{"formula": "KHSeO3", "sg": "P-1", "xc": "r2SCAN", "distance to the convex hull [meV atom⁻¹]": 0.0, "cohesive energy [eV per atom]": 3.66, "crystallographic density Dx [g/cc]": 3.25}
{"formula": "Ag2TaSe4", "sg": "P-42m", "xc": "r2SCAN+rVV10", "EFG Vzz (Se) [×10²¹ V/m²]": -14.2, "EFG asymmetry parameter η at the Se site": 0.62}
{"formula": "SnGeS₃", "sg": "#11", "xc": "rev-vdW-DF2", "formation energy per atom [eV per atom]": -0.40}
{"formula": "La₅Al", "sg": "#65", "xc": "r2SCAN", "shortest La–Al distance [Å]": 3.47, "distance between nearest lanthanum atoms [Å]": 3.48}